## In2PbSn (I-4m2), uniaxial ε_[010] = +2%, ε⊥ = 0
r2SCAN+rVV10 results
remark: doubtful
average vF: 10.06 10⁵ m/s

## PtCu3 (Pm-3m), +2% biaxial strain in the (110) plane, other dimensions held
r2SCAN meta-GGA results
remark: doubtful
average vF: 5.674 10⁵ m/s

## BaGeSb (P-6m2), at the lattice parameters of BaGeAs
HSE03 results
remark: doubtful
average vF: 6.811 10⁵ m/s

## InLi2 (I4/mmm), at the lattice parameters of Mg2In
rev-vdW-DF2 results
remark: doubtful
average vF: 8.959 10⁵ m/s

## CuLaPdY (F-43m)
DFT-LDA results
remark: doubtful
average vF: 3.706 10⁵ m/s

## RhSr2 (Fm-3m)
DFT (PBEsol) results
average vF: 3.317 10⁵ m/s
directionally averaged bare plasma frequency: 3.330 eV
direction-averaged resistivity scaling figure of merit (ρ0λ): 16.16 10⁻¹⁶ Ω m²

## GaTaTiW (F-43m), at the lattice parameters of TiTaWAl
DFT-LDA results
remark: doubtful
average vF: 2.180 10⁵ m/s

## BaSe2Te (P4mm)
HSE03 results
average vF: 4.371 10⁵ m/s